First-principles data

| formula | symmetry | functional | remark | result |
|---|---|---|---|---|
| Co2SbAsS2 | P2_1 | HSE06 | - | unit-cell volume 184.2 Å³; number of atoms in the cell 12 |
| InAlP2 | Ima2 | PBEsol | - | unit-cell volume 729.0 Å³; number of formula units Z 8 |
| diindium trisulfide | R-3m | LDA | - | unit-cell volume (hexagonal axes, Z = 3) 318.6 Å³ |
| CsBaAuC4 | I4mm | HSE06 | - | unit-cell volume (Z = 2) 379.7 Å³; volume per atom 27.12 Å³ |
| Tl2MgHfS4 | C2/c | r2SCAN+rVV10 | - | unit-cell volume (Z = 4) 728.6 Å³ |
| Ga2SeS | P3m1 | vdW-DF2 | - | unit-cell volume 208.7 Å³; number of formula units Z 2 |
| AgGaSnO2 | P1 | r2SCAN+rVV10 | - | unit-cell volume 865.2 Å³; number of formula units Z 12 |
| wurtzite GaN | P63mc | PET-OMAD-S (machine-learned potential) | - | unit-cell volume (Z = 2) 45.52 Å³ |
| Ti3Se3SBr4 | Pm | r2SCAN+rVV10 | - | unit-cell volume 270.8 Å³; number of atoms in the cell 11 |
| TlAuSe | P4/nmm | BEEF-vdW | doubtful: it relaxed to a cell whose proportions differ from the given one's by over 8% | unit-cell volume (6 atoms) 164.7 Å³ |
| yttrium dodecaboride | Fm-3m | PET-OMat-S (machine-learned potential) | - | unit-cell volume 420.2 Å³; number of formula units Z 4 |
| Ta4O5S5 | P-1 | SevenNet-0 (machine-learned potential) | - | unit-cell volume (14 atoms) 328.8 Å³ |
| RbClF | I4/mmm | PBEsol | - | unit-cell volume (Z = 4) 291.1 Å³ |
| Si2GeSn | Pmm2 | PBEsol | - | unit-cell volume 95.57 Å³; number of formula units Z 1 |
| CeSeBr | P4/nmm | PBEsol | - | unit-cell volume (Z = 2) 151.7 Å³; volume per atom 25.28 Å³ |
| CsZn2Sb2 | I4/mmm | r2SCAN+rVV10 | - | unit-cell volume (10 atoms) 296.5 Å³ |